First-principles data

MACE-MPA-0 (machine-learned potential) predicts that CaCo$_2$Si$_2$N in No. 139 has an elastic stiffness c44 of 70.06 GPa, a VRH Poisson's ratio of 0.289, an isotropic aggregate V$_P$ of 6.747 km/s, a transverse elastic wave velocity in the polycrystal of 3.677 km/s and a Debye temperature Θ$_D$ from the average sound velocity of 513.4 K.